crystal  space group  method  result
FeYbO4  I4_1/amd  r2SCAN+U  nearest-neighbour bond length d(Fe–O) 1.71 Å; nearest-neighbour bond length d(Yb–O) 2.28 Å
Cu2RbBr3  Cmcm  r2SCAN+rVV10  E_hull 5 meV per atom; cohesive energy Ec 3.15 eV atom⁻¹; density ρ 4.62 g/cm3
Rh2MnHf  Fm-3m  r2SCAN  saturation magnetic polarisation Js 0.90 T; spin polarization at the Fermi level 6 %
Zn3CoMg2  R-3m  MACE-MPA-0 (machine-learned potential)  second-order elastic constant C44 49.26 GPa; νH 0.253; speed of sound (longitudinal, polycrystalline) 5.033 km/s; transverse elastic wave velocity in the polycrystal 2.893 km/s; θD^el 384.1 K